{"formula": "InAuPdTi", "sg": "F4̄3m, No. 216", "xc": "HISS+SOC", "volume of the conventional unit cell [Å³]": 270.8, "number of atoms in the cell": 16}
{"formula": "NiSrN", "sg": "P4/mmm, No. 123", "xc": "r2SCAN+rVV10", "volume of the conventional unit cell [Å³]": 50.58, "number of atoms in the cell": 3}
{"formula": "Al₆Cu₂RuW", "sg": "Amm2, No. 38", "xc": "DFT (r2SCAN)", "volume of the conventional unit cell (20 atoms) [Å³]": 279.7}
{"formula": "Cu₂TiZr₃", "sg": "P4/mmm, No. 123", "xc": "DFT (r2SCAN)", "volume of the conventional unit cell [Å³]": 109.7, "number of formula units Z": 1, "volume per atom [Å³]": 18.29}